DFT results

Calculations on CoZnF4 in C2/c with r2SCAN+U yield an electron DOS effective mass of 0.52 m_e, an effective conduction band density of states (300 K) of 9.4e+18 cm⁻³, a separation between the lowest conduction band and the next one of the same spin of 0.45 eV, a hole eff. mass of 16 m_e, a density-of-states mass m_d* for holes of 12 m_e and an effective density of states in the valence band at 300 K of 1.1e+21 cm⁻³.
Calculations on CrAg5Br8 in Cmmm with r2SCAN+U+rVV10 yield an electron DOS effective mass of 5.0 m_e, an effective conduction band density of states (300 K) of 2.8e+20 cm⁻³, a separation between the lowest conduction band and the next one of the same spin of 0.00 eV, an energy separation to the opposite-spin conduction band minimum of 0.95 eV, a hole eff. mass of 0.78 m_e and a density-of-states mass m_d* for holes of 1.0 m_e.
Calculations on Au3Rb2Fr in P4/mmm with r²SCAN yield an electron DOS effective mass of 0.52 m_e, an effective conduction band density of states (300 K) of 9.5e+18 cm⁻³, a gap to the next-higher conduction band of 1.10 eV, a hole eff. mass of 0.23 m_e, a density-of-states mass m_d* for holes of 0.21 m_e and an effective density of states in the valence band at 300 K of 2.5e+18 cm⁻³.
With r²SCAN, we obtain for CdMgBaF6 in Imma an electron DOS effective mass of 0.60 m_e, an effective conduction band density of states (300 K) of 1.2e+19 cm⁻³, a gap to the next-higher conduction band of 2.43 eV, a hole eff. mass of 5.1 m_e, a density-of-states mass m_d* for holes of 13 m_e and an effective density of states in the valence band at 300 K of 1.2e+21 cm⁻³.
Calculations on CaKSbI6 in P312 with r2SCAN+rVV10 yield an electron DOS effective mass of 2.6 m_e, an effective conduction band density of states (300 K) of 1.1e+20 cm⁻³, a gap to the next-higher conduction band of 0.10 eV, a hole eff. mass of 3.8 m_e, a density-of-states mass m_d* for holes of 10 m_e and an effective density of states in the valence band at 300 K of 8.1e+20 cm⁻³.
Calculations on HgPSeS2 in P-1 with r2SCAN+rVV10 yield an electron DOS effective mass of 0.56 m_e, an effective conduction band density of states (300 K) of 1e+19 cm⁻³, a gap to the next-higher conduction band of 0.95 eV, a hole eff. mass of 0.98 m_e, a density-of-states mass m_d* for holes of 1.1 m_e and an effective density of states in the valence band at 300 K of 3e+19 cm⁻³.
Calculations on MnCa6N5 in P63/mcm with r²SCAN yield an electron DOS effective mass of 4.6 m_e, an effective conduction band density of states (300 K) of 2.5e+20 cm⁻³, a separation between the lowest conduction band and the next one of the same spin of 0.00 eV, a hole eff. mass of 30 m_e, a density-of-states mass m_d* for holes of 13 m_e and an effective density of states in the valence band at 300 K of 1.2e+21 cm⁻³.
Calculations on Bi2Ru3Zr2 in R3m with r²SCAN yield an electron DOS effective mass of 1.1 m_e, an effective conduction band density of states (300 K) of 2.8e+19 cm⁻³, a gap to the next-higher conduction band of 0.26 eV, a hole eff. mass of 0.36 m_e, a density-of-states mass m_d* for holes of 0.64 m_e and an effective density of states in the valence band at 300 K of 1.3e+19 cm⁻³.